Simulation summary

Formula  Symmetry  Method  Remark  Result
Ag2Cl9PdRb3  P-3m1  r²SCAN+rVV10  -  unit cell volume 379.3 Å³; number of atoms in the cell 15; volume per atom 25.29 Å³
Y4HfGe3O14  R-3m  SevenNet-0+D3(BJ) (machine-learned potential)  -  unit cell volume (hexagonal axes, Z = 3) 773.7 Å³
C5Nb2Ta2V  Imm2  PBE  -  unit cell volume (20 atoms) 217.3 Å³
Fe2AlB2  Cmmm  r²SCAN  -  cell volume 90.60 Å³; number of atoms in the cell 10
Ag5Y  F-43m  r²SCAN-L  -  cell volume V (24 atoms) 474.9 Å³
VCu3  P63/mmc  HSE06  not the ground state  conventional cell volume (8 atoms) 105.7 Å³
MoO6Zr2  P2_1/c  r²SCAN  -  unit cell volume (Z = 4) 446.0 Å³
As3HfHgLa  P2_1/m  MACE-MPA-0 (machine-learned potential)  -  volume of the unit cell (12 atoms) 282.9 Å³